Calculated properties

CuRa2Se (P3m1) / r²SCAN / unit cell volume: 319.5 Å³ / number of formula units Z: 2
CSi3Ge4 (R3m) / PBEsol / unit cell volume (hexagonal axes): 455.5 Å³ / number of formula units Z: 3
BeBr2I4K2Sr (C2/c) / r²SCAN / unit cell volume: 1691 Å³ / number of formula units Z: 4
AsF4Na (Cmcm) / PBEsol / unit cell volume (24 atoms): 462.8 Å³ / volume per atom: 19.29 Å³
Nb2TiTaC4 (P3m1) / r²SCAN / unit cell volume (8 atoms): 102.1 Å³ / volume per atom: 12.77 Å³
Ag2AuPd9 (P-3m1) / r²SCAN+SOC / unit cell volume (12 atoms): 185.4 Å³ / volume per atom: 15.45 Å³
LaPtSb (F-43m) / PBEsol / unit cell volume (12 atoms): 309.7 Å³
Rb3Se4V (I-43m) / PBE / unit cell volume: 582.6 Å³ / number of formula units Z: 2 / volume per atom: 36.41 Å³
AgCPt (C2/m) / r²SCAN / unit cell volume: 2055 Å³ / number of atoms in the cell: 144
SnZn5 (R32) / revPBE / unit cell volume (hexagonal axes, Z = 3): 333.5 Å³
As2CCa3Zr (P-6m2) / MACE-MPA-0 (machine-learned potential) / unit cell volume: 178.8 Å³ / number of formula units Z: 1 / volume per atom: 25.54 Å³
SnN2 (Pa-3) / r²SCAN-L / unit cell volume: 133.1 Å³ / number of formula units Z: 4
Cl6CuOs (C2/m) / r²SCAN+U+rVV10 / unit cell volume (Z = 2): 364.8 Å³
AgAlF6Fr2 (R-3m) / HSEsol / unit cell volume (hexagonal axes): 1051 Å³ / number of atoms in the cell: 60 / volume per atom: 17.51 Å³
BaBi2Rh2 (I4/mmm) / PBEsol / unit cell volume: 254.3 Å³ / number of atoms in the cell: 10 / volume per atom: 25.43 Å³
Pa7Tl (Fm-3m) / r²SCAN / unit cell volume (32 atoms): 789.1 Å³
Ge3NiY (Cmmm) / r²SCAN / unit cell volume (Z = 4): 357.2 Å³ / volume per atom: 17.86 Å³
CaPt4Zn8 (I4/mmm) / r²SCAN / unit cell volume (Z = 2): 413.9 Å³
RaHfF6 (Fm-3m) / PBE0 / unit cell volume (Z = 4): 823.4 Å³ / volume per atom: 25.73 Å³
F7RhSn (Pnna) / r²SCAN / unit cell volume (Z = 4): 522.7 Å³
TaNbPt4Al10 (Cmmm) / r²SCAN / unit cell volume: 487.5 Å³ / number of formula units Z: 2
GeSb2Sc2SnTe8 (Pm) / r²SCAN+rVV10 / unit cell volume (14 atoms): 430.0 Å³
FeLi2NiO4 (P2/c) / r²SCAN+U / unit cell volume (16 atoms): 136.3 Å³ / volume per atom: 8.520 Å³
Ba2SrCaO4 (P2/m) / r²SCAN / unit cell volume: 146.1 Å³ / number of formula units Z: 1